At the DFT (r2SCAN) level, LaAuGe [P63mc] shows a unit cell volume (Z = 2) of 143.6 Å³.
At the SevenNet-0 (machine-learned potential) level, alpha-Co [P6₃/mmc] shows a volume of the unit cell (2 atoms) of 21.56 Å³.
According to CHGNet 0.3.0 (machine-learned potential), beta-Cr₂N has a unit cell volume (Z = 3) of 86.18 Å³.
According to rev-vdW-DF2, InAlS₂ [Ima2] has a cell volume V of 380.7 Å³ and a number of formula units Z of 4.
At the vdW-DF-C09 level, CaLaAuCu [F-43m] shows a unit cell volume of 364.6 Å³ and a number of formula units Z of 4.
At the DFT (r2SCAN) level, Ni₂RhSb [I-4m2] shows a volume of the unit cell (8 atoms) of 108.0 Å³ and a volume per atom of 13.50 Å³.
At the r²SCAN+rVV10 level, Rb₃K₄LiCl₈ [C2/m] shows a cell volume V of 984.0 Å³, a number of formula units Z of 2 and a volume per atom of 30.75 Å³.
According to HSE12, Ag2HgGeS4 [I-42m] has a unit cell volume of 372.2 Å³, a number of formula units Z of 2 and a volume per atom of 23.26 Å³.